DFT results

Li2YbMgS3 (space group Pnma, orthorhombic) / r²SCAN / volumetric mass density 3.73 g/cc / signed distance to the hull of all other phases (positive above) 54 meV atom⁻¹ / crystal binding energy relative to isolated atoms 4.03 eV/atom
ScNbF7 (space group Fmmm, orthorhombic) / r2SCAN+rVV10 / volumetric mass density 3.05 g/cc / signed distance to the hull of all other phases (positive above) 44 meV atom⁻¹ / crystal binding energy relative to isolated atoms 5.59 eV/atom
amorphous AlCaPOx (Al:Ca:P = 65:19:16) / r2SCAN+rVV10 (remark: a learned potential made the glass) / gravimetric density 2.877 g/cc / Young's modulus 95.421 GPa / average cation CN 4.629 / bond length averaged over all bonds 1.914 Å / per-atom formation energy -3.124 eV/atom
zirconium monosulfide (space group P4/nmm, tetragonal) / r²SCAN / volumetric mass density 5.68 g/cc / signed distance to the hull of all other phases (positive above) 197 meV atom⁻¹ / crystal binding energy relative to isolated atoms 5.99 eV/atom / total density of states (TDOS) at EF 0.67 per eV per atom
Na2LiSb (space group P63/mmc, hexagonal) / r2SCAN+rVV10 / volumetric mass density 2.85 g/cc / signed distance to the hull of all other phases (positive above) 0 meV atom⁻¹ / crystal binding energy relative to isolated atoms 2.30 eV/atom
amorphous yttrium aluminum silicon oxide (Al/(Y+Al+Si) = 0.16, Si/(Y+Al+Si) = 0.08) / r2SCAN+rVV10 (remark: a learned potential made the glass) / gravimetric density 4.702 g/cc / Young's modulus 107.439 GPa / average cation CN 5.796 / bond length averaged over all bonds 2.202 Å / per-atom formation energy -3.678 eV/atom
BiTa3Sb12O32 (space group P1, triclinic) / r²SCAN / volumetric mass density 7.00 g/cc / crystal binding energy relative to isolated atoms 4.83 eV/atom
amorphous Fe–Mo–B (77 at.% Fe, 10 at.% Mo and 13 at.% B) / r²SCAN (remark: a learned potential made the glass) / specific mass 7.80 g/cc
amorphous In-Sn-O (cation ratio In:Sn = 54:46) / r2SCAN+rVV10 (remark: a learned potential made the glass) / gravimetric density 6.731 g/cc / Young's modulus 115.097 GPa / average cation CN 5.793 / bond length averaged over all bonds 2.119 Å / per-atom formation energy -1.772 eV/atom
Sr2PtCoSi2 (space group P-4m2, tetragonal) / r²SCAN / volumetric mass density 5.616 g/cc / average nearest-neighbor distance 2.632 Å / unit cell dimension a 3.946 Å / c lattice constant 9.217 Å / Pt-site bond length averaged over the 4 nearest neighbours 2.362 Å
amorphous AlSiLiOx (Al:Si:Li = 59:24:17) / r2SCAN+rVV10 (remark: a learned potential made the glass) / specific mass 2.74 g/cc
PdPt4 (space group Immm, orthorhombic) / r²SCAN / volumetric mass density 19.35 g/cc / signed distance to the hull of all other phases (positive above) 6 meV atom⁻¹ / crystal binding energy relative to isolated atoms 5.36 eV/atom / total density of states (TDOS) at EF 1.57 per eV per atom